Compound & Space group & Theory & Result \\
\hline
SiP & P63/mmc & HSE06+D3 & conventional cell volume (Z = 4) 154.7 Å³ \\
Sc$_3$Hf$_6$Co$_8$ & #139 & r²SCAN & conventional cell volume 550.8 Å³; number of formula units Z 2; volume per atom 16.20 Å³ \\
KAu$_2$P$_2$ & #139 & r²SCAN & conventional cell volume (10 atoms) 198.3 Å³; volume per atom 19.83 Å³ \\
CoFe & #65 & GGA-PBEsol & conventional cell volume (4 atoms) 43.69 Å³ \\
Ag2ZnO4 & I41/amd & GGA-PBEsol & conventional cell volume (Z = 4) 364.6 Å³; volume per atom 13.02 Å³ \\
cubic cesium lead chloride & - & optB86b-vdW & conventional cell volume (Z = 1) 179.8 Å³ \\
AgAuCuSbSe$_4$ & #82 & HSE & conventional cell volume 414.1 Å³; number of atoms in the cell 16 \\
AgAl$_3$As$_2$Te$_2$ & #115 & r²SCAN+rVV10 & conventional cell volume 210.2 Å³; number of formula units Z 1 \\